La₂PdGa₃ in #194 by r²SCAN → ΔE_hull 106 meV/atom, cohesive energy (E_coh) 4.16 eV/atom, D(EF) 0.44 per eV per atom, γ_band 6.24 mJ/(mol K²), calculated density 7.82 g cm⁻³
Sc₅Bi₃N in #193 by r²SCAN → ΔE_hull 93 meV/atom, cohesive energy (E_coh) 4.52 eV/atom, D(EF) 0.66 per eV per atom, γ_band 14.04 mJ/(mol K²), calculated density 7.49 g cm⁻³, ΔHf (incl. SOC) -0.962 eV/atom
La3Co2Ga4 in C2/m by r²SCAN → ΔE_hull 97 meV/atom, cohesive energy (E_coh) 4.11 eV/atom, D(EF) 0.61 per eV per atom, γ_band 13.05 mJ/(mol K²), calculated density 6.91 g cm⁻³
Y₃Pd₂Ga₇ in #65 by r²SCAN → ΔE_hull 48 meV/atom, cohesive energy (E_coh) 4.11 eV/atom, D(EF) 0.40 per eV per atom, γ_band 11.3 mJ/(mol K²), calculated density 6.92 g cm⁻³
Sr₃Sb in #62 by r2SCAN+rVV10 → ΔE_hull 75 meV/atom, cohesive energy (E_coh) 2.90 eV/atom, D(EF) 0.33 per eV per atom, γ_band 3.08 mJ/(mol K²), calculated density 3.73 g cm⁻³, ΔHf (incl. SOC) -0.741 eV/atom
NbMnIrAl in #216 by r²SCAN → ΔE_hull 56 meV/atom, cohesive energy (E_coh) 5.64 eV/atom, D(EF) 0.02 per eV per atom, γ_band 0.20 mJ/(mol K²), calculated density 10.81 g cm⁻³, ΔHf (incl. SOC) -0.540 eV/atom
HfZr₃O in #221 by r²SCAN → ΔE_hull 38 meV/atom, cohesive energy (E_coh) 6.44 eV/atom, D(EF) 0.68 per eV per atom, γ_band 8.05 mJ/(mol K²), calculated density 8.34 g cm⁻³, ΔHf (incl. SOC) -1.183 eV/atom
FrAgTl in #11 by r²SCAN → ΔE_hull 66 meV/atom, D(EF) 0.40 per eV per atom, γ_band 2.79 mJ/(mol K²), calculated density 7.38 g cm⁻³, ΔHf (incl. SOC) -0.062 eV/atom